First-principles data

At the r²SCAN level, a self-trapped electron in PdSe in P42/mbc (remark: no self-trapped carrier was found) shows a trapping energy E_trap of 0.00 eV. According to r²SCAN, a self-trapped hole in SrSF in Cmce (remark: no self-trapped carrier was found) has a trapping energy E_trap of 0.00 eV.